Crystal  Space group  Theory  Result
thallium monobromide (TlBr)  Cmcm  HSE06  calculated bandgap in the monolayer limit 3.82 eV
C14H6CoKN2O8  I4_1/a  HSE06  calculated bandgap in the monolayer limit 4.51 eV
LiRuCl2F4  P-42_1m  HSE06  calculated bandgap in the monolayer limit 2.26 eV
BiTiAsO5  P-1  HSE06  calculated bandgap in the monolayer limit 4.31 eV
Bi2Ge2S5  P-3m1  HSE06  calculated bandgap in the monolayer limit 1.14 eV
ordered NbTe0.5S1.5  Pm  r²SCAN+rVV10  calculated bandgap in the monolayer limit 0.26 eV; calculated minimum direct band gap of the monolayer 0.30 eV